Computed values

formula  symmetry  functional  result
Zn5SeS4  I-4m2  r²SCAN  cell volume V 403.4 Å³; number of atoms in the cell 20
Li2MoO4  Fd-3m  r²SCAN  cell volume V (56 atoms) 592.1 Å³
3R-calcium digermanide  -  GGA-PBEsol  cell volume V (hexagonal axes) 210.7 Å³; number of atoms in the cell 9
PdBaSi2Ge  Fmm2, No. 42  vdW-DF2  cell volume V (20 atoms) 468.6 Å³; volume per atom 23.43 Å³
ZnHg2SSe2  P3m1, No. 156  PET-MAD-S 1.6 (machine-learned potential)  cell volume V 313.2 Å³; number of atoms in the cell 12
CsBiSe2  R3m  PET-OMAD-S (machine-learned potential)  cell volume V (hexagonal axes) 396.7 Å³; number of formula units Z 3
NiMg2S2O2  Cmmm, No. 65  GGA-PBEsol  cell volume V (Z = 2) 179.7 Å³
rubidium potassium neptunium sulfide RbK2Np3S8  Cm, No. 8  r2SCAN+rVV10  cell volume V (28 atoms) 877.8 Å³